First-principles data

* PbTa4O11 [R32]: r²SCAN isochoric heat capacity CV at T = 50 K 61 J/(mol K), isochoric heat capacity CV at T = 100 K 134 J/(mol K), isochoric heat capacity CV at T = 200 K 243 J/(mol K), isochoric heat capacity CV at T = 298 K 302 J/(mol K), isochoric heat capacity CV at T = 600 K 368 J/(mol K), isochoric heat capacity CV at T = 1000 K 387 J/(mol K)
* PdIn2Se4 [#124]: PET-MAD, harmonic, on a structure that the potential relaxed and DFT didn't upper edge divided by lower edge of the lowest-frequency gap in the phonon spectrum computed with a machine-learning force field (1 without a gap) 1.16, vibrational zero-point energy calculated with a machine learning force field 25.0 meV per atom, vibrational contribution to the entropy at T = 298 K (ML potential) 282.1 J/(mol K)
* ScHfNi2 [#65]: PBEsol+DMFT electronic specific heat coefficient Cel/T 9.064 mJ/(mol K²)
* Ta2TiSiC4 [#156]: PBEsol+DMFT electronic specific heat coefficient Cel/T 12.376 mJ/(mol K²)